HfNb3Ga2C2 (space group P3m1)
functional: r²SCAN+rVV10
total magnetic moment: 0.00 μB per formula unit

AgGaO2 (space group Pna21)
functional: r²SCAN+rVV10
total magnetic moment: 0.00 μB per formula unit

cubic FeNiSi2 (space group Fm-3m)
functional: DFT-r2SCAN
net moment: 1.83 μB per formula unit

monoclinic AgGaSeS (space group Cc)
functional: DFT-HSE06
net moment: 0.00 μB per formula unit

FeSeS (space group Pmn21)
functional: DFT-r2SCAN
net magnetic moment per formula unit: 0.00 μB

monoclinic Cs4Mo2O7(O2) (space group Cm)
functional: r²SCAN+U
net magnetic moment: 0.00 μB per formula unit

orthorhombic WV2CrN4 (space group Cmmm)
functional: DFT-HSE06
remark: another spin order may be lower
magnetic moment: 5.16 μB/formula unit

ScNiO3 (space group R3c)
functional: DFT-r2SCAN
remark: another spin order may be lower
magnetic moment: 1.0 μB/formula unit

rhombohedral Mn2TiTaO6 (space group R3)
functional: DFT-r2SCAN
magnetic moment per formula unit: 0.00 μB

rhombohedral TiSiCSn (space group R3m)
functional: MS2
remark: another spin order may be lower
net magnetic moment: 1.76 μB per formula unit

tetragonal Fe8Ni (space group I4/mmm)
functional: DFT-PBEsol
net moment: 19.73 μB per formula unit

hexagonal Ti5BSb3 (space group P63/mcm)
functional: DFT-r2SCAN
net magnetic moment: 0.00 μB per formula unit

monoclinic Gd3O(CO3)3(OH) (space group C2)
functional: DFT-r2SCAN
remark: the magnetic order is undecided
total spin moment: 0.00 μB per formula unit

tetragonal TlAuSe2 (space group P4/mbm)
functional: r²SCAN+rVV10
net magnetic moment: 0.00 μB/formula unit

orthorhombic VMo3Cr4 (space group Pmmm)
functional: DFT-r2SCAN
net moment: 0.98 μB per formula unit

tetragonal SrY2FeO5 (space group P4/mbm)
functional: DFT-r2SCAN
remark: another spin order may be lower
magnetic moment per formula unit: 4.00 μB

Ti2NbN4 (space group Cmmm)
functional: DFT-PBEsol
total magnetic moment: 0.00 μB per formula unit

monoclinic SnWO4 (space group P21/c)
functional: DFT-r2SCAN
net moment: 0.00 μB per formula unit

Ti3Pd3AlSi2 (space group P-62m)
functional: DFT-r2SCAN
magnetic moment: 0.00 μB/formula unit

orthorhombic NiPd3Co4 (space group C222)
functional: PBEsol+SOC
remark: another spin order may be lower
net magnetic moment: 8.98 μB/formula unit

Fe2TeSe (space group P4mm)
functional: rVV10
remark: not the ground state
net magnetic moment per formula unit: 0.75 μB

monoclinic Fe6OF11 (space group Cm)
functional: r²SCAN+U
net moment per formula unit: 0.00 μB

tetragonal Hf3Si (space group P42/n)
functional: r²SCAN+rVV10
total magnetic moment: 0.00 μB per formula unit

MAX-phase Ti2GaC
functional: DFT-r2SCAN
net moment: 0.00 μB per formula unit

monoclinic KTl2Fe3O6 (space group P21)
functional: r²SCAN+rVV10
net moment: 0.00 μB per formula unit

cubic PaUTc2 (space group Fm-3m)
functional: DFT-PBE
total spin moment: 1.65 μB/formula unit

monoclinic TlSbSe2 (space group P21/m)
functional: r²SCAN+rVV10
net magnetic moment per formula unit: 0.00 μB

Ba4SrTl2Bi (space group I4/mcm)
functional: r²SCAN+rVV10
total spin moment: 1.00 μB/formula unit

monoclinic ScBO3 (space group P21)
functional: DFT-r2SCAN
magnetic moment: 0.00 μB/formula unit

tetragonal LiGa4GeSb3 (space group P-42m)
functional: r²SCAN+D4
magnetic moment: 0.00 μB per formula unit

monoclinic Ba2Nd7P6 (space group C2/m)
functional: r²SCAN+rVV10
remark: 4f moments left out
magnetic moment: 0.00 μB/formula unit

tetragonal TlAgHgTe2 (space group I-4m2)
functional: r²SCAN+rVV10
total magnetic moment per formula unit: 0.00 μB